Calculated properties

At the hybrid DFT (HSE06) level, NbCo2B2 (space group No. 69) shows a unit-cell volume of 188.3 Å³, a number of formula units Z of 4 and a volume per atom of 9.417 Å³.

At the vdW-DF2 level, TiPtCu (space group P4/nmm) shows a volume of the unit cell of 96.48 Å³ and a number of atoms in the cell of 6.

According to PET-MAD-S 1.6 (machine-learned potential), γ-Ag3SI has a volume of the unit cell (hexagonal axes, Z = 3) of 359.2 Å³.

According to DFT (r2SCAN), IrCo3CuAl3 (space group No. 99) has a volume of the conventional unit cell (Z = 1) of 98.87 Å³.

According to DFT (r2SCAN), tetragonal SrTiO3 (space group No. 140) has a volume of the unit cell of 238.4 Å³ and a number of atoms in the cell of 20.

According to r²SCAN+D3(BJ), Sb6S2Se2Te5 (space group No. 12) has a unit cell volume of 901.8 Å³ and a number of formula units Z of 2.

According to PET-OMat-S (machine-learned potential), CdGa2S4 (space group Fd-3m) has a cell volume V of 1167 Å³ and a number of formula units Z of 8.

At the DFT (PBEsol) level, LuVBiO (space group No. 51) shows a unit cell volume of 161.2 Å³ and a number of formula units Z of 2.

At the DFT (PBEsol) level, MoNbAl6 (space group No. 65) shows a unit-cell volume (16 atoms) of 243.7 Å³ and a volume per atom of 15.23 Å³.

At the PBE+D3(BJ) level, Cu2Ga2SSe3 (space group P3m1) shows a unit cell volume of 166.2 Å³ and a number of atoms in the cell of 8.

According to r²SCAN+U+rVV10, LiSrMnBr6 (space group No. 149) has a cell volume V (Z = 1) of 259.0 Å³.

According to HISS, Gd2Pd4Si3Ge (space group Amm2) has a unit cell volume of 347.2 Å³ and a number of atoms in the cell of 20.

According to DFT (r2SCAN), zinc-blende GaSb (space group F-43m) has a volume of the unit cell (Z = 4) of 230.8 Å³.

According to OFR2, ZrCu2Pb (space group No. 194) has a cell volume V of 138.6 Å³, a number of atoms in the cell of 8 and a volume per atom of 17.33 Å³.

According to HSE03, Pt3In (space group No. 139) has a unit cell volume (Z = 2) of 130.1 Å³.

According to DFT (PBEsol), B3 MgSe has a volume of the conventional unit cell of 209.3 Å³ and a number of formula units Z of 4.

According to DFT (PBEsol), Zn2SiO4 (space group No. 55) has a conventional cell volume of 128.2 Å³ and a number of formula units Z of 2.

According to optB86b-vdW, AgAlSiS4 (space group No. 82) has a unit cell volume (Z = 2) of 303.2 Å³.

According to DFT (r2SCAN), RaCe2EuO6 (space group No. 26) has a conventional cell volume of 333.4 Å³ and a number of atoms in the cell of 20.

At the DFT (PBEsol) level, tetragonal LaVO4 shows a unit cell volume of 358.3 Å³ and a number of formula units Z of 4.

At the r²SCAN+rVV10 level, NaYTe4O10 (space group P42/nbc) shows a unit cell volume of 1061 Å³, a number of formula units Z of 4 and a volume per atom of 16.58 Å³.

According to DFT (PBEsol), Sr2AuAl7 (space group No. 115) has a cell volume V (Z = 1) of 212.5 Å³.

According to hybrid DFT (HSE06), CaRe2O8 (space group No. 164) has a volume of the unit cell of 225.6 Å³ and a number of atoms in the cell of 11.

At the r²SCAN+rVV10 level, TlLaHfO4 (space group No. 129) shows a cell volume (Z = 2) of 221.6 Å³ and a volume per atom of 15.83 Å³.